Compound; Symmetry; Theory; Constant-volume heat capacity (Cv, 50 K) [J/(mol K)]; Constant-volume heat capacity (Cv, 100 K) [J/(mol K)]; Constant-volume heat capacity (Cv, 200 K) [J/(mol K)]; Constant-volume heat capacity (Cv, 298 K) [J/(mol K)]; Constant-volume heat capacity (Cv, 600 K) [J/(mol K)]; Constant-volume heat capacity (Cv, 1000 K) [J/(mol K)]; measured
TiCs2OF4; Cmcm, orthorhombic; r2SCAN; 77.6; 116.0; 154.4; 172.0; 190.4; 196.0; -
CdZnSe2; R3m; r2SCAN+rVV10; 38.8; 70.8; 90.4; 95.6; 98.8; 99.2; -
ErNaSe2; R-3m, rhombohedral; r2SCAN; 38.0; 74.4; 92.4; 96.4; 98.8; 99.6; -
zinc-blende GaP; F-43m; r2SCAN; 9.0; 21.6; 37.4; 43.4; 48.2; 49.2; heat capacity 43.903 J/(mol K) (zincblende, 300 K)
Ca4TbO10B3; Cm, monoclinic; r2SCAN; 47; 133; 248; 308; 392; 425; -
SnAg2SrSe2S2; C2, monoclinic; r2SCAN+rVV10; 92.8; 144.8; 180.0; 189.6; 196.8; 198.4; -
BiNiHo; F-43m, cubic; r2SCAN; 30.9; 57.3; 69.9; 72.6; 74.1; 74.7; -
GaLiRb2F6; R-3m, rhombohedral; r2SCAN; 56; 121; 190; 218; 241; 246; -
GaAgSeS; I212121, orthorhombic; r2SCAN; 36.8; 63.6; 86.4; 93.2; 98.0; 99.2; -
KLa2NbO6; C2/m; r2SCAN; 39; 100; 170; 204; 235; 244; -
rock-salt KH; -; r2SCAN; 13.2; 21.4; 30.4; 37.4; 45.8; 48.2; heat capacity 37.91 J/(mol K) (B1, 298 K)
scheelite-type MoSrO4; -; r2SCAN; 24.6; 58.8; 95.4; 114.0; 136.8; 144.6; heat capacity 27.982 cal/(mol K) (298 K)
Zn2NF; Pna21, orthorhombic; r2SCAN; 25.2; 48.4; 70.0; 81.2; 93.6; 97.6; -
laffittite (HgAgAsS3); -; r2SCAN; 60.0; 96.0; 129.0; 139.2; 147.0; 148.8; -
NiScTeO6; P42nm; r2SCAN+U; 16.2; 57.6; 126.0; 164.7; 206.1; 217.8; -
moskvinite-(Y) (YNa2KSi6O15); -; r2SCAN; 68; 172; 320; 412; 540; 590; -
InSbO4; P21/c, monoclinic; r2SCAN; 15.0; 44.4; 87.0; 111.0; 137.4; 145.2; -
MgSr2Sb2; Cmc21, orthorhombic; r2SCAN+rVV10; 56.0; 95.0; 115.5; 120.5; 123.5; 124.5; -
Co8RhS8; Fm-3m; r2SCAN; 42; 151; 301; 359; 406; 418; -
Zr6FeCl14; Cmce, orthorhombic; r2SCAN+rVV10; 132; 298; 441; 483; 512; 521; -
AlGeSe3; P-31m, trigonal; r2SCAN+rVV10; 35.0; 75.0; 106.5; 116.0; 122.5; 124.0; -
Zn2MgTeO6; C2/c, monoclinic; r2SCAN; 29; 76; 146; 186; 229; 242; -
C10H14B2Cl4MnN2O4; P-1, triclinic; r2SCAN+rVV10; 104; 204; 311; 400; 610; 740; -
YGe2; Cmmm, orthorhombic; r2SCAN; 28.5; 54.3; 68.4; 71.7; 74.1; 74.7; -